Computed values

crystal & symmetry & theory & result \\
\hline
monoclinic Y₂AlGaO₆ & P2₁/c & PBEsol & unit cell volume 210.8 Å³; number of formula units Z 2 \\
monoclinic Ra₅PS₃ & P2₁/m & r2SCAN+rVV10 & unit cell volume (18 atoms) 727.7 Å³ \\
monoclinic AgCr₃V₂S₈ & Cm & r2SCAN & unit cell volume 507.4 Å³; number of atoms in the cell 28; volume per atom 18.12 Å³ \\
monoclinic Nd₂BeO₄ & P2₁/c & r2SCAN & unit cell volume 340.8 Å³; number of atoms in the cell 28 \\
trigonal InGaN₂ & P3m1 & PET-MAD-S 1.6 (machine-learned potential) & unit cell volume 53.77 Å³; number of formula units Z 1 \\
tetragonal Li₂MgPbSe₄ & I4̄ & SevenNet-l3i5 (machine-learned potential) & unit cell volume (16 atoms) 441.2 Å³ \\
cubic Cr₄CoRh & F4̄3m & r2SCAN & unit cell volume 280.5 Å³; number of atoms in the cell 24 \\
monoclinic HfPtS₂Se₂ & P2/m & rev-vdW-DF2 & unit cell volume 132.1 Å³; number of atoms in the cell 6; volume per atom 22.01 Å³ \\
hexagonal CuF (cuprous fluoride) & P6₃mc & PET-OMAD-S (machine-learned potential) & unit cell volume (Z = 2) 43.83 Å³ \\
tetragonal FeNi₆Ga & P4/mmm & PBEsol & unit cell volume (8 atoms) 86.18 Å³; volume per atom 10.77 Å³ \\
cubic perovskite CsCdF3 & Pm-3m & PBEsol & unit cell volume (Z = 1) 89.38 Å³ \\
tetragonal LaCo₂B₂C & I4/mmm & r2SCAN & unit cell volume (Z = 2) 140.9 Å³ \\